{"formula": "(HPOCl3)(AsF6)", "sg": "Pnma", "xc": "r2SCAN+rVV10", "total magnetic moment [μB/formula unit]": 0.00}
{"formula": "LaFeTeO6", "sg": "P-31c", "xc": "r2SCAN+U", "net magnetic moment per formula unit [μB]": 0.00}
{"formula": "BaZnCl4", "sg": "Pnna", "xc": "HSE06+D3", "magnetic moment [μB/formula unit]": 0.00}
{"formula": "TiMnRh2", "sg": "Pmmm", "xc": "GGA-PBEsol", "net moment [μB/formula unit]": 0.00}
{"formula": "CdFeTe2", "sg": "P-4m2", "xc": "GGA-PBE", "net magnetic moment per formula unit [μB]": 0.00}
{"formula": "MgNiF4", "sg": "Cmmm", "xc": "LAK", "remark": "other calculations of this phase find no net moment", "total spin moment [μB/formula unit]": 2.00}
{"formula": "V7BiO12", "sg": "Cm", "xc": "r²SCAN", "remark": "another spin order may be lower", "total spin moment per formula unit [μB]": 14.0}
{"formula": "Hf2MoTl", "sg": "Fm-3m", "xc": "r²SCAN", "total magnetic moment [μB per formula unit]": 0.00}
{"formula": "TiNiSn", "sg": "P63mc", "xc": "r²SCAN", "net magnetic moment per formula unit [μB]": 0.00}
{"formula": "CoTeO3", "sg": "Pnma", "xc": "r²SCAN", "magnetic moment [μB per formula unit]": 0.00}
{"formula": "Zn3NiO4", "sg": "Cmmm", "xc": "PBEsol+U", "remark": "not the ground state", "net magnetic moment [μB/formula unit]": 2.0}
{"formula": "NH4MnAs3S6", "sg": "R3", "xc": "r²SCAN", "magnetic moment [μB/formula unit]": 0.00}